Simulation summary

CuAu-ordered In0.5Ga0.5P was studied in BEEF-vdW, where its conventional cell volume (4 atoms) equals 94.97 Å³. Within optPBE-vdW, Sc2GaN3 (P2/m, No. 10) is found to have a conventional cell volume (Z = 2) of 133.2 Å³. Nb4W (I4/m) was studied in PET-OMat-S (machine-learned potential), where its conventional cell volume (10 atoms) equals 178.0 Å³ and its volume per atom equals 17.80 Å³. rock-salt AgF (Fm-3m) was studied in DFT (PBEsol), where its conventional cell volume equals 116.1 Å³ and its number of atoms in the cell equals 8. Within PBE+D3(BJ), InB3N4 (P-6m2, No. 187) is found to have a conventional cell volume of 95.44 Å³ and a number of formula units Z of 1. La2ScGa5O12 (C2, No. 5) was studied in hybrid DFT (HSE06), where its conventional cell volume (40 atoms) equals 506.4 Å³ and its volume per atom equals 12.66 Å³. Within PBE+D3, K2SrH2Br2 (P4/mmm, No. 123) is found to have a conventional cell volume of 222.8 Å³, a number of formula units Z of 1 and a volume per atom of 31.83 Å³. Au7CuAl2 (I4/mmm, No. 139) was studied in DFT (r2SCAN), where its conventional cell volume (20 atoms) equals 349.9 Å³. Within HISS, CoAu5 (Cmmm, No. 65) (remark: not the ground state) is found to have a conventional cell volume of 202.3 Å³ and a number of atoms in the cell of 12. Within GFN1-xTB (tight binding), Ga2Al5As7 (R3m, No. 160) is found to have a conventional cell volume (hexagonal axes) of 937.6 Å³, a number of atoms in the cell of 42 and a volume per atom of 22.32 Å³. Within DFT (r2SCAN), La3InAs3 (P4/nmm, No. 129) is found to have a conventional cell volume of 409.8 Å³, a number of atoms in the cell of 14 and a volume per atom of 29.27 Å³. CeAgOTe (P4/nmm, No. 129) was studied in DFT (r2SCAN), where its conventional cell volume (8 atoms) equals 175.4 Å³. Within hybrid DFT (HSE06), CsLi2Cl3 (P-4m2) is found to have a conventional cell volume (6 atoms) of 153.7 Å³. ErCuSe2 (P3m1, No. 156) was studied in r2SCANh, where its conventional cell volume (4 atoms) equals 90.60 Å³. Within DFT (r2SCAN), NaTl2TmF6 (C2/m) is found to have a conventional cell volume (Z = 2) of 333.8 Å³. C7H8P2O2 (P-1, No. 2) was studied in rVV10, where its conventional cell volume (38 atoms) equals 429.1 Å³ and its volume per atom equals 11.29 Å³.